ZrMg$_2$O$_4$ (space group C2/m) by r²SCAN, quasi-harmonic to first order, at constant pressure, with the electrons' part, if any → r2SCAN isobaric heat capacity at 300 K 131.6 J/(mol K)
Fe$_5$Zr (space group F$\bar{4}$3m) by r²SCAN, quasi-harmonic to first order, at constant pressure, with the electrons' part, if any → r2SCAN isobaric heat capacity at 300 K 139.8 J/(mol K)
Er2SiO4Se (space group Pbcm) by r²SCAN, quasi-harmonic to first order, at constant pressure, with the electrons' part, if any → r2SCAN isobaric heat capacity at 300 K 152.0 J/(mol K)
Al$_4$Fe$_3$Mn$_2$ (space group P$\bar{3}$m1) by r²SCAN, quasi-harmonic to first order, at constant pressure, with the electrons' part, if any → r2SCAN isobaric heat capacity at 300 K 207.0 J/(mol K)
Zn$_2$SeS (space group P$\bar{4}$m2) by r²SCAN, quasi-harmonic to first order, at constant pressure, with the electrons' part, if any → r2SCAN isobaric heat capacity at 300 K 93.2 J/(mol K)
hexagonal Pd$_2$Si by r²SCAN, quasi-harmonic to first order, at constant pressure, with the electrons' part, if any → r2SCAN isobaric heat capacity at 300 K 72.3 J/(mol K)
rhombohedral SnTe by r²SCAN+rVV10, quasi-harmonic to first order, at constant pressure, with the electrons' part, if any → r2SCAN isobaric heat capacity at 300 K 49.6 J/(mol K) [experiment: SnTe (Fm-3m): heat capacity = 12.422 cal/(mol K) (298 K)]
Sb$_4$Te$_3$ (space group R$\bar{3}$m) by r²SCAN+rVV10, quasi-harmonic to first order, at constant pressure, with the electrons' part, if any → r2SCAN isobaric heat capacity at 300 K 174.3 J/(mol K)
Fe$_2$SrO$_4$ (space group P2$_1$) by r²SCAN, quasi-harmonic to first order, at constant pressure, with the electrons' part, if any → r2SCAN isobaric heat capacity at 300 K 139.3 J/(mol K)
V$_3$B$_2$ (space group P4/mbm) by r²SCAN, quasi-harmonic to first order, at constant pressure, with the electrons' part, if any → r2SCAN isobaric heat capacity at 300 K 91.5 J/(mol K)
anti-Th3P4-type Bi$_3$Pr$_4$ by r²SCAN+rVV10, quasi-harmonic to first order, at constant pressure, with the electrons' part, if any → r2SCAN isobaric heat capacity at 300 K 179.2 J/(mol K)
GaErO$_3$ (space group P6$_3$cm) by r²SCAN, quasi-harmonic to first order, at constant pressure, with the electrons' part, if any → r2SCAN isobaric heat capacity at 300 K 98.5 J/(mol K)
MgO by r²SCAN, quasi-harmonic to first order, at constant pressure, with the electrons' part, if any → r2SCAN isobaric heat capacity at 300 K 37.6 J/(mol K) [experiment: heat capacity = 37.8 J/(mol K) (periclase, 300 K)]
AlInCu$_2$Se$_4$ (space group I$\bar{4}$) by r²SCAN, quasi-harmonic to first order, at constant pressure, with the electrons' part, if any → r2SCAN isobaric heat capacity at 300 K 189.6 J/(mol K)
ZnMg$_2$SeS$_2$ (space group Cmc2$_1$) by r²SCAN, quasi-harmonic to first order, at constant pressure, with the electrons' part, if any → r2SCAN isobaric heat capacity at 300 K 135.6 J/(mol K)
Ga$_2$Ca$_5$Sb$_6$ (space group Pbam) by r²SCAN+rVV10, quasi-harmonic to first order, at constant pressure, with the electrons' part, if any → r2SCAN isobaric heat capacity at 300 K 318 J/(mol K)
Hf$_2$ScN$_3$ (space group P$\bar{3}$m1) by r²SCAN, quasi-harmonic to first order, at constant pressure, with the electrons' part, if any → r2SCAN isobaric heat capacity at 300 K 119.4 J/(mol K)
Fe$_{24}$Zr$_5$ (space group I$\bar{4}$3m) by r²SCAN, quasi-harmonic to first order, at constant pressure, with the electrons' part, if any → r2SCAN isobaric heat capacity at 300 K 693 J/(mol K)
Sc$_4$Se$_3$S (space group Cmmm) by r²SCAN, quasi-harmonic to first order, at constant pressure, with the electrons' part, if any → r2SCAN isobaric heat capacity at 300 K 192.0 J/(mol K)
ZrMgN$_2$ (space group I4$_1$/amd) by r²SCAN, quasi-harmonic to first order, at constant pressure, with the electrons' part, if any → r2SCAN isobaric heat capacity at 300 K 78.0 J/(mol K)
L10 CuNi by r²SCAN, quasi-harmonic to first order, at constant pressure, with the electrons' part, if any → r2SCAN isobaric heat capacity at 300 K 49.0 J/(mol K) [experiment: Cu0.5Ni0.5 (alloy, Fm-3m): heat capacity = 24 J/(mol K) (nominal 50/50 alloy)]
LiNb3O8 (space group P21/c) by r²SCAN, quasi-harmonic to first order, at constant pressure, with the electrons' part, if any → r2SCAN isobaric heat capacity at 300 K 228 J/(mol K)
Ti$_4$ZrC$_5$ (space group R$\bar{3}$m) by r²SCAN, quasi-harmonic to first order, at constant pressure, with the electrons' part, if any → r2SCAN isobaric heat capacity at 300 K 180 J/(mol K)
HgGaSbTe (space group R3m) by r²SCAN+rVV10, quasi-harmonic to first order, at constant pressure, with the electrons' part, if any → r2SCAN isobaric heat capacity at 300 K 96.8 J/(mol K)